## monoclinic Ba3Pd4Ag2 (space group C2/m, no. 12)
DFT-r2SCAN results
E_hull: 52 meV atom⁻¹
atomisation energy per atom: 3.62 eV atom⁻¹
density of states at the Fermi level: 0.44 per eV per atom
unrenormalized Sommerfeld coefficient γ0: 9.36 mJ/(mol K²)
mass density: 7.51 g cm⁻³

## Mn5Ge3 (space group P63/mcm)
DFT-r2SCAN results
phonon contribution to the entropy (T = 50 K): 17.6 J/(mol K)
phonon contribution to the entropy (T = 100 K): 72.0 J/(mol K)
phonon contribution to the entropy (T = 200 K): 173.6 J/(mol K)
phonon contribution to the entropy (T = 298 K): 244.8 J/(mol K)
phonon contribution to the entropy (T = 600 K): 379.2 J/(mol K)
phonon contribution to the entropy (T = 1000 K): 480.0 J/(mol K)

## tetragonal LaMnAgSi2 (space group I-4m2, no. 119)
DFT-r2SCAN results
E_hull: 26 meV atom⁻¹
atomisation energy per atom: 4.41 eV atom⁻¹
density of states at the Fermi level: 0.40 per eV per atom
unrenormalized Sommerfeld coefficient γ0: 4.65 mJ/(mol K²)
mass density: 6.16 g cm⁻³

## monoclinic CoPdO4 (space group P2_1/c, no. 14)
r²SCAN+U results
E_hull: 99 meV atom⁻¹
density of states at the Fermi level: 0.49 per eV per atom
unrenormalized Sommerfeld coefficient γ0: 6.84 mJ/(mol K²)
mass density: 6.71 g cm⁻³

## orthorhombic CrAu14Ge (space group Amm2, no. 38)
DFT-r2SCAN results
E_hull: 50 meV atom⁻¹
atomisation energy per atom: 3.43 eV atom⁻¹
density of states at the Fermi level: 0.33 per eV per atom
unrenormalized Sommerfeld coefficient γ0: 12.5 mJ/(mol K²)
mass density: 17.14 g cm⁻³
heat of formation with spin-orbit effects included: 0.024 eV atom⁻¹

## orthorhombic Ti3S (space group Cmcm, no. 63)
DFT-r2SCAN results
E_hull: 0.0 meV atom⁻¹
atomisation energy per atom: 5.17 eV atom⁻¹
density of states at the Fermi level: 0.64 per eV per atom
unrenormalized Sommerfeld coefficient γ0: 6.00 mJ/(mol K²)
mass density: 4.86 g cm⁻³

## orthorhombic CsSmCdTe3 (space group Cmcm, no. 63)
r²SCAN+rVV10 results
CV at 50 K: 90.6 J/(mol K)
CV at 100 K: 129.0 J/(mol K)
CV at 200 K: 144.0 J/(mol K)
CV at 298 K: 147.0 J/(mol K)
CV at 600 K: 148.8 J/(mol K)
CV at 1000 K: 149.4 J/(mol K)

## orthorhombic Zr2Mn3Fe (space group Ama2, no. 40)
DFT-r2SCAN results
E_hull: 70 meV atom⁻¹
atomisation energy per atom: 4.40 eV atom⁻¹
density of states at the Fermi level: 0.88 per eV per atom
unrenormalized Sommerfeld coefficient γ0: 12.42 mJ/(mol K²)
mass density: 6.96 g cm⁻³

## hexagonal Mg2Ag (space group P-62m, no. 189)
DFT-r2SCAN results
E_hull: 19 meV atom⁻¹
atomisation energy per atom: 2.24 eV atom⁻¹
density of states at the Fermi level: 0.32 per eV per atom
unrenormalized Sommerfeld coefficient γ0: 2.25 mJ/(mol K²)
mass density: 4.44 g cm⁻³

## tetragonal La2SnSi2 (space group P4/mbm, no. 127)
DFT-r2SCAN results
E_hull: 41 meV atom⁻¹
atomisation energy per atom: 4.85 eV atom⁻¹
density of states at the Fermi level: 0.48 per eV per atom
unrenormalized Sommerfeld coefficient γ0: 5.70 mJ/(mol K²)
mass density: 5.86 g cm⁻³
heat of formation with spin-orbit effects included: -0.757 eV atom⁻¹

## tetragonal LiCo2SbSe4 (space group I-42m, no. 121), -1.5% equibiaxial strain in (001), other strain components zero
PBEsol+DMFT results
γel: 38.136 mJ/(mol K²)

## tetragonal Ag8Zn4Bi (space group I4/mmm, no. 139)
DFT-r2SCAN results
E_hull: 29 meV atom⁻¹
atomisation energy per atom: 2.40 eV atom⁻¹
density of states at the Fermi level: 0.30 per eV per atom
unrenormalized Sommerfeld coefficient γ0: 9.2 mJ/(mol K²)
mass density: 9.76 g cm⁻³
heat of formation with spin-orbit effects included: -0.002 eV atom⁻¹